Computed values

r2SCAN meta-GGA gives LaInGa (P3m1) a reflectivity (450 nm) of 47 %, a reflectivity (550 nm) of 46 %, a reflectivity (633 nm) of 45 % and a reflectivity (650 nm) of 45 %.
r2SCAN meta-GGA gives Y4Ge5Si2 (P2/m) a reflectivity (450 nm) of 54 %, a reflectivity (550 nm) of 58 %, a reflectivity (633 nm) of 61 % and a reflectivity (650 nm) of 62 %.
r2SCAN meta-GGA gives Hf5TiN5 (C2/m) a reflectivity (450 nm) of 52 %, a reflectivity (550 nm) of 50 %, a reflectivity (633 nm) of 56 % and a reflectivity (650 nm) of 59 %.
r2SCAN meta-GGA predicts that Sc2ZrNi4Ge2Si2 (Immm) has a reflectivity (450 nm) of 46 %, a reflectivity (550 nm) of 50 %, a reflectivity (633 nm) of 48 % and a reflectivity (650 nm) of 48 %.
r2SCAN meta-GGA predicts that CaPd5Bi2 (I4/mmm) has a reflectivity (450 nm) of 53 %, a reflectivity (550 nm) of 60 %, a reflectivity (633 nm) of 64 % and a reflectivity (650 nm) of 63 %.
r2SCAN meta-GGA predicts that Sr2MgNi3Ge4 (P-4m2) has a reflectivity (450 nm) of 34 %, a reflectivity (550 nm) of 48 %, a reflectivity (633 nm) of 58 % and a reflectivity (650 nm) of 58 %.
r2SCAN meta-GGA predicts that Mn3Ni2 (P4/mmm) has a reflectivity (450 nm) of 39 %, a reflectivity (550 nm) of 46 %, a reflectivity (633 nm) of 52 % and a reflectivity (650 nm) of 53 %.
r2SCAN meta-GGA predicts that Mn2PtAl (I-4m2) has a reflectivity (450 nm) of 48 %, a reflectivity (550 nm) of 55 %, a reflectivity (633 nm) of 55 % and a reflectivity (650 nm) of 54 %.
r2SCAN meta-GGA predicts that Ca4Pt3Ge (Pmm2) has a reflectivity (450 nm) of 48 %, a reflectivity (550 nm) of 45 %, a reflectivity (633 nm) of 46 % and a reflectivity (650 nm) of 44 %.
r2SCAN meta-GGA gives Zr2Pd2Sn (P4/mbm) a reflectivity (450 nm) of 55 %, a reflectivity (550 nm) of 55 %, a reflectivity (633 nm) of 57 % and a reflectivity (650 nm) of 57 %.
r2SCAN meta-GGA predicts that BaCu2Sn (P6_3/mmc) has a reflectivity (450 nm) of 43 %, a reflectivity (550 nm) of 49 %, a reflectivity (633 nm) of 53 % and a reflectivity (650 nm) of 54 %.
r2SCAN+rVV10 gives Y5PtTe4 (I4/mmm) a reflectivity (450 nm) of 30 %, a reflectivity (550 nm) of 22 %, a reflectivity (633 nm) of 20 % and a reflectivity (650 nm) of 22 %.
r2SCAN meta-GGA predicts that La4PdIn (C2/c) has a reflectivity (450 nm) of 57 %, a reflectivity (550 nm) of 64 %, a reflectivity (633 nm) of 63 % and a reflectivity (650 nm) of 63 %.
r2SCAN meta-GGA predicts that MgNi3Rh3P4 (P-6m2) has a reflectivity (450 nm) of 46 %, a reflectivity (550 nm) of 48 %, a reflectivity (633 nm) of 47 % and a reflectivity (650 nm) of 48 %.
r2SCAN+rVV10 gives Na2PtBr5 (Cmcm) a reflectivity (450 nm) of 17 %, a reflectivity (550 nm) of 31 %, a reflectivity (633 nm) of 36 % and a reflectivity (650 nm) of 37 %.
r2SCAN meta-GGA gives Y2AsSe (P4/mmm) a reflectivity (450 nm) of 26 %, a reflectivity (550 nm) of 21 %, a reflectivity (633 nm) of 15 % and a reflectivity (650 nm) of 13 %.